Calculated properties

crystal & symmetry & system & method & remark & defect formation energy [eV] \\
\hline
Ti7Nb3Ga3Sb3 & P-62m & neutral point defect v_Ti (8-fold site), 32-atom cell, chemical potentials of the pure elements & r²SCAN & - & 1.75 \\
2H-MoSe2 & P63/mmc & neutral point defect v_Mo, molybdenum-rich environment & r²SCAN+rVV10 & - & 6.08 \\
Sr2RuPt3Ge4 & P-4m2 & neutral point defect v_Pt (5-fold site), 30-atom cell, chemical potentials of the pure elements & MACE-MPA-0 (machine-learned potential) & - & 1.80 \\
Cu9Al2Ge & P4/mmm & neutral Cu vacancy (site 1 of 4), 48-atom cell, from the pure elements & r²SCAN & - & 0.51 \\
Ir5ZnIn2B2 & P4/mbm & neutral point defect v_B, boron-rich environment & r²SCAN & - & 0.05 \\
In4Ga2P3As3 & P-4m2 & neutral point defect In_As (next to 4 Ga), 24-atom cell, chemical potentials of the pure elements & HSE06 & doubtful: it includes the strain energy of another functional's geometry & 2.90 \\
beta-Cu2V2O7 & - & neutral point defect Va_O, 8f (0.23, 0.1, 0.86), under oxygen-rich growth conditions & r²SCAN & - & 2.29 \\
VW5Mo6 & Immm & neutral point defect Va_Mo (next to 1 V and 7 W), 24-atom cell, chemical potentials of the pure elements & r²SCAN & - & 3.80 \\